Calculated properties

With GGA-PBE, we obtain for AlGaO3 [#161] a cell volume V (hexagonal axes, Z = 6) of 281.6 Å³. Calculations on TaW8Mo3 [#12] with r²SCAN yield a conventional cell volume of 384.0 Å³, a number of atoms in the cell of 24 and a volume per atom of 16.00 Å³. With r²SCAN, we obtain for Cs6H4IBr [#12] a unit cell volume (24 atoms) of 943.7 Å³. Calculations on OsGaAl [Fdd2] with GGA-PBE yield a unit cell volume of 342.7 Å³ and a number of atoms in the cell of 24. Calculations on TiMnFeAl [#216] with r²SCAN yield a cell volume V (Z = 4) of 203.4 Å³ and a volume per atom of 12.71 Å³. Calculations on CaMg4Pd5 [#123] with r²SCAN yield a unit cell volume of 167.7 Å³ and a number of atoms in the cell of 10. Calculations on Mn2CoPt [#123] with TPSS yield a unit-cell volume (Z = 1) of 52.59 Å³. With HSE06+D3(BJ), we obtain for PdPtSn2S8 [#2] a cell volume V of 235.2 Å³ and a number of atoms in the cell of 12. Calculations on Ba(AsF6)F [#2] with r²SCAN yield a cell volume (Z = 2) of 252.7 Å³. Calculations on Ca2Rh3P [#166] with r2SCAN+D3(BJ) yield a cell volume (hexagonal axes) of 295.3 Å³, a number of formula units Z of 3 and a volume per atom of 16.40 Å³. With GGA-PBE, we obtain for hafnium germanate (HfGeO4) [#63] a unit cell volume (24 atoms) of 324.0 Å³ and a volume per atom of 13.50 Å³. Calculations on La2GeSiO7 [#8] with SevenNet-0 (machine-learned potential) yield a cell volume of 343.4 Å³ and a number of atoms in the cell of 22. Calculations on YPdGe2 [#71] with r²SCAN yield a volume of the unit cell (32 atoms) of 617.9 Å³ and a volume per atom of 19.31 Å³. With GGA-PBEsol, we obtain for TaCoAs2 [Pnma] a unit-cell volume of 251.8 Å³, a number of formula units Z of 4 and a volume per atom of 15.74 Å³. With MS1, we obtain for TiRuCoP2 [#119] a unit cell volume (Z = 2) of 129.3 Å³ and a volume per atom of 12.93 Å³. With PET-OMAD-S+D3(BJ) (machine-learned potential), we obtain for ScGaN2 [#156] a unit-cell volume of 50.03 Å³ and a number of formula units Z of 1. With SevenNet-l3i5 (machine-learned potential), we obtain for scandium tantalate (ScTaO4) [#14] a unit cell volume of 146.2 Å³ and a number of formula units Z of 2. With GGA-PBEsol, we obtain for SiC2N4 [Pn-3m] a cell volume of 296.8 Å³ and a number of formula units Z of 2. With GGA-PBEsol, we obtain for InAlSb2 [#115] a volume of the conventional unit cell of 127.3 Å³ and a number of formula units Z of 1. Calculations on SrCaZn4Bi4 [#12] with r²SCAN yield a conventional cell volume of 566.9 Å³ and a number of formula units Z of 2. With r²SCAN, we obtain for CeMg7NiIn [#71] a volume of the unit cell (40 atoms) of 914.8 Å³. With GGA-PBEsol, we obtain for Al3Cu [#139] a unit cell volume of 118.1 Å³ and a number of formula units Z of 2. With r2SCAN+U, we obtain for CsNaCoO3 [#63] a unit cell volume (Z = 4) of 360.0 Å³. With GGA-PBEsol, we obtain for TaPd2 [#71] a unit cell volume of 91.62 Å³ and a number of atoms in the cell of 6. Calculations on RuRh4Pd [P4/mmm] with r²SCAN yield a unit-cell volume (Z = 1) of 83.22 Å³. Calculations on SBN50 (BaSrNb4O12) [#10] with MACE-MPA-0 (machine-learned potential) yield a unit-cell volume (18 atoms) of 256.1 Å³ and a volume per atom of 14.23 Å³. With SevenNet-0 (machine-learned potential), we obtain for TiIr3O8 [Cmmm] a cell volume of 263.8 Å³ and a number of atoms in the cell of 24. With r2SCAN+rVV10, we obtain for Y6CoTe5 [#12] a cell volume of 687.4 Å³ and a number of atoms in the cell of 24. With GGA-PBEsol, we obtain for C [Fd-3m] a unit cell volume (8 atoms) of 45.41 Å³ and a volume per atom of 5.676 Å³. Calculations on Lu2CuO4 [#139] with r2SCAN+U yield a unit cell volume (Z = 2) of 164.4 Å³ and a volume per atom of 11.74 Å³. With GGA-PBEsol, we obtain for Hf4NiGa [#124] a unit cell volume of 219.1 Å³ and a number of formula units Z of 2. With r²SCAN, we obtain for Y3Ge5 [#189] a unit cell volume of 172.3 Å³ and a number of formula units Z of 1.